At the r²SCAN level, Sc₃C₂ (space group R3̄c) shows a number of 3d electrons per scandium atom in filled states of 1.7, a number of 2p electrons per carbon atom in filled states of 3.5 and a band center ε_2p − EF of occupied C states of -2.48 eV.
According to HSE, Cs₂UI₅Br (space group I4mm) (remark: doubtful: it includes the strain energy of another functional's geometry) has a ΔE_mix vs. Fm3̄m Cs₂UBr₆ and Fm3̄m Cs₂UI₆ of -113.7 meV per atom.
According to r²SCAN, Ba3Sr4Mg2 (space group C2/m) has an elastic constant C44 of 5.7 GPa, an elastic constant C55 of 11.0 GPa, an elastic constant C66 of 10.6 GPa, an elastic constant C15 of 0.9 GPa, an elastic constant C25 of 0.0 GPa and an elastic constant C35 of -1.4 GPa.
According to r²SCAN, MgAlCrS₄ (space group Imma) has a G-modulus of 46.5 GPa, an E-modulus of 119 GPa, a Poisson's ratio σ of 0.28, a theoretical density of 2.96 g/cm3, a K of 90.9 GPa and an A^U of 0.28.
According to r2SCAN-L, Zr substituting for Ir in B2 IrAl (space group Pm-3m) (1 in 16) has a N(E) within ~0.4 eV of EF of 0.449 states/eV per atom.
At the GGA-PBEsol level, AgAuSn (space group I4mm) shows a minimum optical phonon frequency ω_min at the Γ point (imaginary modes negative) of 80.67 1/cm.
According to MACE-MPA-0 (machine-learned potential), Fe₃CoAl₄ (space group P4/mmm) (under 2 GPa pressure) has a volume of 11.5 Å³/atom.
At the r²SCAN level, CrB-type tantalum monoboride shows a maximum ρλ over the transport axes of 19.3 ×10⁻¹⁶ Ω m².
According to r²SCAN, Cs₂LiAlH₆ (space group P3̄m1) has an enthalpy of formation of -0.38 eV atom⁻¹.
According to r²SCAN, magnesium molybdate (space group P1̄) has a net spin moment of 0.00 μB per atom.
According to r2SCAN+rVV10, Rb2TiBr6 (space group Fm-3m) has a Pugh's ductility index (B/G) of 1.93, a longitudinal speed of sound of 2.69 km/s, a S-wave velocity VS of 1.49 km/s, an average sound velocity of 1.66 km/s, a Debye characteristic temperature of 157 K and a minimum lattice thermal conductivity of 0.32 W/(m·K).
At the r²SCAN level, Y₂Ir₄InSi₃ (space group P4̄m2) shows an Y 4d PDOS at EF (states/eV/Y atom) of 0.71, an Ir 5d PDOS at EF (states/eV/Ir atom) of 0.48, an In 5s PDOS at EF (states/eV/In atom) of 0.040, an In 5p PDOS at EF (states/eV/In atom) of 0.48 and a Si 3p PDOS at EF (states/eV/Si atom) of 0.41.
According to r2SCAN+rVV10, BaCuCrTe₃ (space group Cmcm) has a magnitude of the Cu quadrupole coupling constant of 2.67 MHz, a highest Cu NQR frequency of 1.43 MHz, a Vzz at the Cr nucleus of 0.72 ×10²¹ V/m², a ηQ(Cr) of 0.02, a magnitude of the Cr quadrupole coupling constant of 2.62 MHz and a highest Cr NQR frequency of 1.31 MHz.
According to r²SCAN, Ce₃B₂N₄ (space group Immm) has an imaginary part of the interband dielectric function at 0.5 eV of 50, an imaginary part of the interband dielectric function at 0.75 eV of 27, an imaginary part of the interband dielectric function at 1 eV of 15, an imaginary part of the interband dielectric function at 1.25 eV of 9.8, an imaginary part of the interband dielectric function at 1.5 eV of 8.6 and an imaginary part of the interband dielectric function at 2 eV of 8.4.
At the HSEsol level, HgGaSbTe (space group R3m) shows an enthalpy of formation of -0.24 eV atom⁻¹.
At the r²SCAN level, a random alloy of Sr2.7Ba0.3V2O8 (space group R-3m) (remark: The cell didn't keep the structure that is given, since the atoms of one kind of site moved 0.20 Å together, so its values are those of a distorted form) shows an enthalpy of formation of -3.12 eV atom⁻¹.
At the r2SCAN shifted to the HSE06 gap level, HgVAsO₆ (space group P312) shows a n(E ⊥ c) at 589 nm of 2.65 and a RI at 589 nm (along c) of 2.54.
At the r2SCAN with HSE06 band edges level, a Cl_O center in MgZnO₂ (space group Pmc2₁) (2a position with (x, y, z) = (0, 0.16, 0.62)) (remark: further charges may be stable) shows a (+1/0) charge transition level above the VBM of 3.77 eV and a (+1/0) charge transition level below the CBM of 0.08 eV.
At the r²SCAN level, AgCrSnS3 (space group Cmcm) shows a modulus of the Cr atomic spin moment with SO coupling of 2.75 Bohr magnetons.
According to r²SCAN, Hf3ZrRh2 (space group P4/mmm) has a CIE 1976 lightness of 81, a CIE a* of -2, a CIELAB b* of 13 and a C* value in CIELAB color space of 13.
At the r²SCAN level, Rb2KInF6 (space group P21/c) shows an electron–LO-phonon coupling constant αe of 5.74 and a mean LO phonon frequency ωLO of 30 meV.
According to anisotropic Eliashberg theory in r2SCAN, InSnBi (space group R3m) has an anisotropic Migdal–Eliashberg critical temperature Tc calculated with r²SCAN of 7.5 K.
According to r²SCAN, La₃Ag₂In₂ (space group C2/m) has a CIE 1976 lightness of 78, a CIE a* of 1, a CIELAB b* of 6 and a C* value in CIELAB color space of 6.
According to r²SCAN, Sr₃Pd₂Au₃ (space group Cmcm) has a maximum ρλ over the transport axes of 37.5 ×10⁻¹⁶ Ω m².